DFT results

We ran DFT (r2SCAN) on ScTi8N9 (I4/mmm) and found that its density is 5.29 g/cm³, its energy above competing phases is 10 meV/atom, its cohesive energy is 6.66 eV/atom and its states at Fermi level is 0.38 per eV per atom.